First-principles data

SevenNet-l3i5 (machine-learned potential) run on Sn3CuAu2 [R-3c] finished: unit-cell volume (hexagonal axes, Z = 6) = 807.4 Å³
r2SCAN+D3(BJ) run on NaBiS2 [Fddd] finished: volume of the conventional unit cell = 731.3 Å³, number of formula units Z = 8
PET-OMat-S (machine-learned potential) run on Pt2AuZn [P4/mmm] finished: unit-cell volume = 62.61 Å³, number of atoms in the cell = 4, volume per atom = 15.65 Å³
PBEsol0 run on HgGa2Se2 [R-3m] finished: volume of the conventional unit cell (hexagonal axes) = 400.1 Å³, number of atoms in the cell = 15, volume per atom = 26.67 Å³